Calculated properties

Formula & Space group & Method & States at Fermi level with spin-orbit coupling [per eV per atom] \\
\hline
Sr$_2$Pt$_3$InGa$_4$ intermetallic & #115 & r²SCAN & 0.45 \\